Computed values

Compound & Symmetry & System & Theory & Remark & Result \\
\hline
K2TeCl4 & I4/mmm & - & rSCAN & - & average volume per atom 30.7 A^3/atom \\
MgHf2Pt2 & P4/mbm & - & r2SCAN & - & width of the photon-energy range with hyperbolic dispersion 0.00 eV; mean imaginary part of the interband dielectric function from 800 to 2500 nm 43 \\
BaAuSnTe3 & P2_1/m & Sn-119 Moessbauer spectrometry & r²SCAN+rVV10 & - & δ(Sn) relative to CaSnO3 or SnO2 3.09 mm/s; Sn Mössbauer ΔEQ 0.28 mm/s; Vzz(Sn) -3.24 ×10²¹ V/m²; quadrupole asymmetry parameter for tin 0.52 \\
Ni15AlSn4 & P4/mmm & - & r2SCAN & - & DOS at the Fermi level 0.52 per eV per atom \\
Sr3VSb3 & I-4m2 & - & r2SCAN & the magnetic order is undecided & net magnetic moment μ 0.00 μ_B/atom \\
Co2AlRh3S8 & P4_332 & - & HSE06 & - & calculated direct gap Eg^dir 1.74 eV \\
ZrRhGe & Pnma & - & r2SCAN & - & real part of the dielectric function at 633 nm 4.2; imaginary part of the dielectric function at 633 nm 21 \\
Tl3YSc2Te6 & C2/m & - & r²SCAN+rVV10 & - & calculated direct gap Eg,dir with spin-orbit coupling included 0.66 eV \\
MgGaAlSe4 & I-4 & - & r2SCAN & - & NLO coefficient d_powder 14.7 pm/V; d_max for E(2ω) ∥ E(ω) 20.0 pm/V; Miller coefficient 0.165 pm/V \\
CdCrF6 & R-3 & calculated at 300 K & r²SCAN+U & - & isochoric heat capacity per unit volume 2.59 MJ/(m³ K) \\
Cd3Se2Te & P3m1 & -1.5% biaxial strain in the (0001) plane & rSCAN & - & strain energy Es 3.913 meV/atom; mean biaxial stress (tension positive) -1.218 GPa \\
C14H18CuMo4N10O13 & P-1 & - & r²SCAN+rVV10 & - & effective hole mass along a direction tilted 13° from the c axis 18 m₀; mh* (17° from b*) 36 m₀ \\
Ag3NpCl8 & R-3m & - & r²SCAN+rVV10 & - & mean Bader charge on silver atoms 0.70 e; mean Bader charge on neptunium atoms 2.32 e; mean Bader charge on chlorine atoms -0.55 e \\
BaCaCO3F2 & P6_3/mmc & - & SevenNet-0 (machine-learned potential) & - & average volume per atom 14.2 A^3/atom \\
Cs2NaGdP2 & Ibam & - & r²SCAN+rVV10 shifted to the HSE06 gap & - & calculated onset–gap separation (E_onset − E_gap) 0.41 eV; threshold energy for direct absorption of 10 per micrometer 2.45 eV; direct absorption coefficient at 589 nm 0.36 per μm; maximum theoretical PV efficiency for a 0.5-micrometer-thick absorber (direct absorption only) 15.8 % \\
NiMnSe2 & P-3m1 & - & r2SCAN & - & vibrational Helmholtz free energy at 50 K 26 meV/atom; vibrational Helmholtz free energy at 100 K 22 meV/atom; vibrational Helmholtz free energy at 200 K 2 meV/atom; vibrational Helmholtz free energy at 298 K -30 meV/atom; vibrational Helmholtz free energy at 600 K -172 meV/atom; vibrational Helmholtz free energy at 1000 K -420 meV/atom \\